Q: What does HSE06+D3(BJ) give for uzonite (As$_4$S$_5$) (external pressure of 1 GPa)?
A: The theoretical energy gap is 2.20 eV.

Q: What does r²SCAN give for K$_2$Fr$_2$OI$_2$ (space group I4/mmm)?
A: The lowest zone-center optical phonon frequency (negative if imaginary) is 26.71 cm-1, the one-third of the trace of the high-frequency dielectric tensor is 3.004 and the mean long-wavelength refractive index is 1.733.

Q: What does OFR2 give for a tellurium-on-bromine substitution in HfCs$_2$BrI$_5$ (space group I4mm) (substituted fraction x = 1/4)?
A: The net magnetic moment of the simulation cell (spin only) is 1.001 μ_B and the maximum atom-resolved spin moment is 0.357 μ_B.

Task: estimate the r²SCAN result for AuSc$_3$CN (space group P-3m1).
Answer: electron occupation of the 2p subshell per nitrogen atom 4.3 and occupied N 2p band centre relative to E$_F$ -4.05 eV

Task: estimate the GGA-PBEsol result for the (1 0 1) face of Ag$_4$PdMg$_5$ (space group P4/mmm) (t$_{film}$ = 12.7 Å).
Answer: surface energy 1.23 J m⁻²

Q: What does r²SCAN give for Mo$_6$W$_2$Nb$_3$Ta (space group Immm)?
A: The interband contribution to ε$_2$ at 3 eV is 19 and the interband contribution to ε$_2$ at 5 eV is 22.

Task: estimate the r2SCAN + SOC result for electrons in Bi$_3$O$_7$As (space group R3m).
Answer: Seebeck coefficient at 300 K and a carrier concentration of 1e+18 cm⁻³ -618 μV K⁻¹, Seebeck coefficient at 300 K and a carrier concentration of 1e+19 cm⁻³ -421 μV K⁻¹, Seebeck coefficient at 300 K and a carrier concentration of 1e+20 cm⁻³ -231 μV K⁻¹ and Seebeck coefficient at 300 K and a carrier concentration of 1e+21 cm⁻³ -68 μV K⁻¹

Task: estimate the r2SCAN+U result for Ca2Cu3O4Br2 (space group I4/mmm).
Answer: V$_{zz}$ at the Ca nucleus 0.50 ×10²¹ V/m², EFG asymmetry parameter η at the Ca site 0.00, magnitude of the Ca quadrupole coupling constant 0.492 MHz, highest nuclear quadrupole resonance frequency of calcium 0.105 MHz, V$_{zz}$ at the O nucleus 6.82 ×10²¹ V/m² and EFG asymmetry parameter η at the O site 0.96

Task: estimate the r2SCAN+U ΔSCF, scaled to measurement result for Ba$_2$TeBr$_2$ (space group P-3m1).
Answer: est. first 4f-to-5d transition energy of Ce(III) in absorption 3.17 eV

Q: What does r2SCAN+rVV10 with HSE06 band edges give for a monoclinic alumina (100)/cubic zinc telluride (110) heterostructure?
A: The VBO (Al$_2$O$_3$ relative to ZnTe) is -2.52 eV and the CBO (Al$_2$O$_3$ relative to ZnTe) is 2.08 eV.

Q: What does GGA-PBEsol give for Ni$_7$Ge (space group Fm-3m)?
A: The average phonon-limited current spin polarization is 63 %, the highest spin polarisation of the phonon-limited conductivity along any direction is 63 %, the magnitude of the mean phonon-limited current spin polarization is 63 % and the phonon-limited resistivity along the most conductive direction at 300 K is 9.25 μΩ cm.

Q: What does r²SCAN give for GaPdRuSc (space group F-43m)?
A: The shear modulus is 75.7 GPa, the tensile modulus is 197 GPa, the ν is 0.30, the density is 8.85 g/cc, the bulk modulus of elasticity is 168 GPa and the universal anisotropy index A^U is 0.09.

Task: estimate the vdW-DF3-opt2 result for InSbS$_4$ (space group P2/m).
Answer: density 4.46 g/cc and E$_{compound}$ − E$_{competing}$ phases 95 meV atom⁻¹

Q: What does r²SCAN give for a dilute Pd solute in Fe$_3$Ge (space group Pm-3m) (remark: it replaces Fe)?
A: The dissolution enthalpy under solute-saturated conditions is 0.88 eV and the solute relaxation volume is 4.7 Å³ per solute atom.

Task: estimate the GW (G0W0 from r2SCAN) result for AlKMg$_2$Te$_4$ (space group I-42m).
Answer: theoretical energy gap 3.25 eV

Task: estimate the r²SCAN result for Ag2Zn7Al2 (space group C2/m).
Answer: real relative permittivity (n² − k²) at 633 nm -23 and dielectric loss factor ε″ at 633 nm wavelength 34

Q: What does r²SCAN give for Ti3NiO (space group Cmcm)?
A: The 3d-projected local density of states at the Fermi level per eV per titanium atom is 0.89, the 3d-projected local density of states at the Fermi level per eV per nickel atom is 0.56 and the 2p-projected local density of states at the Fermi level per eV per oxygen atom is 0.035.

Q: What does r2SCAN+rVV10 give for TlBiW2O8 (space group C2/c)?
A: The bulk modulus K is 103 GPa.

Task: estimate the r2SCAN+rVV10 result for NbHfSeSTe$_2$ (space group P3m1) (superlattice period 1 + 1).
Answer: electronic density of states near the Fermi level (within about 0.4 eV) 0.475 states/eV per atom, Voigt–Reuss–Hill shear modulus 22.94 GPa, E$_{VRH}$ 55.84 GPa, elastic tensor component C$_{11}$ 100.6 GPa, elastic tensor component C$_{12}$ 19.95 GPa and elastic tensor component C$_{13}$ 11.20 GPa

Q: What does r²SCAN give for Al$_6$ZnAg$_3$ (space group P-3m1)?
A: The 4d-projected local density of states at the Fermi level per eV per silver atom is 0.045, the 3d-projected local density of states at the Fermi level per eV per zinc atom is 0.017 and the 3p-projected local density of states at the Fermi level per eV per aluminum atom is 0.22.

Task: estimate the r2SCAN+D3(BJ) result for a neutral interstitial copper atom in GaIn$_3$Te$_2$Se$_2$ (space group Pm) (relative to the pure elements, supercell of 32 atoms) (remark: doubtful).
Answer: defect formation enthalpy ΔH$_f$ 1.51 eV

Task: estimate the r2SCAN+U shifted to the HSE06 gap result for ZnNiP2O7 (space group P-1).
Answer: direct absorption onset at α = 1 μm⁻¹ 5.64 eV, theoretical offset of the absorption onset above the band gap 0.10 eV, direct absorption onset at α = 10 μm⁻¹ 6.90 eV, 589 nm absorption coefficient due to k-conserving transitions 0.00 per μm and maximum theoretical PV efficiency for a 0.5-micrometer-thick absorber (direct absorption only) 0.0 %

Task: estimate the r2SCAN with HSE06 band edges result for Sb on Se's site in LiGeSe2 (space group P-1) (site 2i at 0.29 0.78 0.4) (remark: further charges may be stable).
Answer: emission linewidth at 300 K for hole capture by the -1 charge state 0.33 eV

Q: What does r²SCAN give for Cu$_2$PtSc (space group I4/mmm)?
A: The shear modulus is 51.7 GPa, the tensile modulus is 139 GPa, the ν is 0.35, the density is 10.6 g/cc, the bulk modulus of elasticity is 152 GPa and the universal anisotropy index A^U is 1.0.

Task: estimate the r2SCAN shifted to the HSE06 gap result for K3Tl(SeO4)2 (space group P-3m1).
Answer: long-wavelength refractive index 1.71, high-frequency relative permittivity 2.93, refractive index at 589 nm 1.74, long-wavelength refractive-index anisotropy 0.038, birefringence Δn at 589 nm 0.041 and Abbe number V$_d$ 32

Task: estimate the GGA-PBEsol result for Sr$_2$SbCl (space group R-3m) (using the Sr$_2$AsCl cell parameters).
Answer: lowest zone-center optical phonon frequency (negative if imaginary) 110.2 cm-1

Q: What does r2SCAN+rVV10 with HSE06 band edges give for a cubic triiron silicide (111)/hexagonal scandium oxysulfide (0001) Schottky contact (remark: this method failed a lab check: a barrier's change between two metals on one substrate)?
A: The Schottky barrier height for electrons is 0.71 eV and the Schottky barrier height for holes is 2.54 eV.

Task: estimate the r²SCAN result for BiMg$_2$Se (space group R-3m).
Answer: unscreened Drude ħω_p 4.73 eV, minimum unscreened plasma energy over polarizations 0.58 eV, lowest volume plasmon energy E$_p$ 15.37 eV, interband threshold energy E$_{ib}$ 1.23 eV and solar absorptivity of the opaque material 53 %

Q: What does r2SCAN+rVV10 give for K$_2$RbSbBr$_8$ (space group P-1)?
A: The magnitude of the K quadrupole coupling constant is 2.19 MHz, the highest nuclear quadrupole resonance frequency of potassium is 1.19 MHz, the V$_{zz}$ at the Sb nucleus is -6.80 ×10²¹ V/m², the EFG asymmetry parameter η at the Sb site is 0.99, the magnitude of the Sb quadrupole coupling constant is 89.2 MHz and the highest nuclear quadrupole resonance frequency of antimony is 23.6 MHz.

Q: What does r2SCAN+U give for MoP$_3$O$_9$ (space group Cc)?
A: The net magnetization is 0.20 T.

Q: What does BEEF-vdW give for a neutral N vacancy in Ti3InN (space group Cmmm) (30-atom cell, from the pure elements) (remark: doubtful: it includes the strain energy of another functional's geometry)?
A: The defect formation enthalpy ΔH$_f$ is 4.31 eV.

Task: estimate the r2SCAN with HSE06 band edges result for a magnesium-on-indium substitution in InCuSiS$_4$ (space group I-4) (remark: further charges may be stable).
Answer: ZPL (e⁻ capture at q = 0) 2.20 eV, relaxation energy for electron capture in charge state 0 0.22 eV, mean phonon energy of the q → q − 1 electron-capture transition with q = 0 40 meV, lower-bound estimate of the Huang–Rhys parameter S for electron trapping in charge state 0 5.3, classical electron capture barrier for charge state 0 4.54 eV and emission maximum assuming radiative electron capture by a center of charge 0 1.98 eV